DFT results

| Crystal | Symmetry | Method | Remark | Result |
|---|---|---|---|---|
| BeBr2 | Ibam | r²SCAN | - | cell volume V 344.8 Å³; number of atoms in the cell 12 |
| ordered Sc0.6Al0.4N | I4/mmm | PET-OMAD-S (machine-learned potential) | - | cell volume V 202.6 Å³; number of atoms in the cell 20 |
| Rh6Sm2BC | Fm-3m | LDA+U | - | cell volume V 570.9 Å³; number of atoms in the cell 40; volume per atom 14.27 Å³ |
| NaLaSb2 | P-62m | r²SCAN+rVV10 | - | cell volume V 407.0 Å³; number of atoms in the cell 12; volume per atom 33.92 Å³ |
| Sb2O3 | P212121 | r²SCAN | - | cell volume V 694.0 Å³; number of formula units Z 8 |
| Ga2CuIr2NiTi2 | P-4m2 | r²SCAN | - | cell volume V 110.2 Å³; number of formula units Z 1 |
| OsMn4Ge | Cmmm | GGA-PBEsol | doubtful: it relaxed to a cell whose proportions differ from the given one's by over 8% | cell volume V 143.2 Å³; number of atoms in the cell 12; volume per atom 11.93 Å³ |
| Mg3PCl3 | Pm | GGA-PBEsol | - | cell volume V 189.8 Å³; number of atoms in the cell 7 |
| α-WC | - | AM05 | - | cell volume V 20.42 Å³; number of atoms in the cell 2 |
| ordered Mg0.5Zn0.5Pt | I4/mmm | r²SCAN | - | cell volume V 117.8 Å³; number of atoms in the cell 8 |
| Be2Zn3S4Se | I-4m2 | SevenNet-l3i5+D3(BJ) (machine-learned potential) | - | cell volume V (20 atoms) 355.6 Å³ |
| PdNbGe | Pnma | HSE06 | - | cell volume V 188.6 Å³; number of atoms in the cell 12; volume per atom 15.72 Å³ |